r2SCAN gives LaYAl4 (F-43m, no. 216) an unscreened intraband plasma energy of 3.50 eV, a lowest volume plasmon energy Ep of 13.76 eV, a plasmonic FOM (−Re ε/Im ε) at 633 nm of 0.14, an opaque-surface solar absorptance α_sol of 38 %, a fraction of daylight transmitted by a 10-nm-thick film of 16 % and a mean imaginary dielectric constant ε₂ due to interband transitions at wavelengths of 800 to 2500 nm of 43.
HSE06 gives the (100) surface of Sr2ZnGe2O7 (P-421m) (ending in half a plane of ZnO over O, from the bulk band edges) an E_vac − E_VBM of 7.34 eV.
HSE06 predicts that ZnIn3AsTe4(013) (P1, no. 1) (terminated by InTe2 over ZnIn2AsTe, from the bulk band edges) has a surface electron affinity (EA) of 4.18 eV.
HSE06 gives La4O4Se2S (Amm2) a calculated direct band gap of 2.53 eV and a bandgap calculated with spin–orbit coupling (SOC) of 2.49 eV.
r2SCAN gives Ba4Ir3NbO12 (R-3m) a dω/dP of the highest-frequency phonon of 8.4 cm-1/GPa, a Grüneisen constant of the highest-frequency vibration of 1.54, a minimum mode Grüneisen parameter for frequencies at or above 50 cm-1 of 0.48 and an elastic bulk modulus of 145 GPa.
r2SCAN+rVV10 with HSE06 band edges predicts that H_i in matlockite-type BiOCl has a (+/−) level relative to the valence band maximum of 3.29 eV and a (+/−) level's depth below the conduction band minimum of 0.29 eV.
r2SCAN gives CaPd2Au5 (Pbam, no. 55) a PDOS(EF) of calcium 3d orbitals per eV per atom of Ca of 0.16, a PDOS(EF) of palladium 4d orbitals per eV per atom of Pd of 0.17 and a PDOS(EF) of gold 5d orbitals per eV per atom of Au of 0.066.
r2SCAN predicts that GdBi2O4Br (P4/mmm, no. 123) has a gadolinium electric field gradient (Vzz) of -6.37 ×10²¹ V/m², a gadolinium electric field gradient (EFG) asymmetry parameter of 0.00, a magnitude of CQ(Gd) of 195 MHz, a highest zero-field quadrupole resonance frequency of the Gd nuclei of 97.7 MHz, a bismuth electric field gradient (Vzz) of -21.6 ×10²¹ V/m² and a bismuth electric field gradient (EFG) asymmetry parameter of 0.00.
r2SCAN predicts that BaFe2Al9(0001) (P6/mmm, no. 191) (terminated by half a layer of Al over BaFe2Al3) has a vacuum work function of 3.99 eV.
r2SCAN predicts that Mg2Co5AlB2 (P4/mbm, no. 127) has a per-atom electron population of the occupied Co(3d) states of 8.0, a cobalt 3d band centre (filled states only, Fermi level at zero) of -1.66 eV, a per-atom electron population of the occupied Al(3p) states of 2.6, an aluminum 3p band centre (filled states only, Fermi level at zero) of -3.49 eV, a per-atom electron population of the occupied B(2p) states of 2.8 and a boron 2p band centre (filled states only, Fermi level at zero) of -4.22 eV.
r2SCAN gives Ca2AlNS2 (Cmc21) a mh* (harmonic average over directions) of 1.872 m₀.
r2SCAN predicts that ThP4O12 (P-1) has a ∂Eg/∂p of 84.9 meV/GPa, a calculated ∂Eg/∂(ln V) of -4.13 eV and a bulk modulus (K) of 48.7 GPa.
r2SCAN+rVV10 gives K3AcBi2S6 (C2/m, no. 12) a potassium phonon band centre of 122 1/cm, a bismuth phonon band centre of 74 1/cm, an actinium phonon band centre of 83 1/cm and a sulfur phonon band centre of 191 1/cm.
r2SCAN+U gives MnP2O7 (P2_1/c, no. 14) an average Bader volume per Mn atom of 6.5 Å³, an average Bader volume per P atom of 2.8 Å³ and an average Bader volume per O atom of 14.5 Å³.
r2SCAN predicts that Ba4Sr3In (P4/mmm, no. 123) has a PDOS(EF) of barium 5d orbitals per eV per atom of Ba of 0.48, a PDOS(EF) of strontium 4d orbitals per eV per atom of Sr of 0.34, a PDOS(EF) of indium 5s orbitals per eV per atom of In of 0.037 and a PDOS(EF) of indium 5p orbitals per eV per atom of In of 0.60.
r2SCAN gives B4C (Cm, no. 8) (remark: signs depend on the cell's orientation) a second harmonic generation (SHG) coefficient d33 of -2.55 pm/V, a second harmonic generation (SHG) coefficient d11 of -1.68 pm/V, a second harmonic generation (SHG) coefficient d13 of 0.44 pm/V, a second harmonic generation (SHG) coefficient d32 of -0.25 pm/V, a second harmonic generation (SHG) coefficient d12 of 0.24 pm/V and a second harmonic generation (SHG) coefficient d31 of -0.20 pm/V.